At the SCAN level, hexagonal AuTe2Ti6 (P-62m, #189) shows a cell volume V of 162.8 Å³ and a number of formula units Z of 1.